First-principles data

Formula	Space group	Method	1/α at 30.4 nm (TDDFT) [nm]	1/α at 58.4 nm (TDDFT) [nm]	TD-DFT reflectivity R at λ = 30.4 nm [%]	TD-DFT reflectivity R at λ = 58.4 nm [%]
vanadium ruthenium carbide VRu3C	Pm-3m	r2SCAN	18.0	5.1	0.69	29.6
TmIrSn	P-62m	r2SCAN	11.3	18.2	1.82	3.32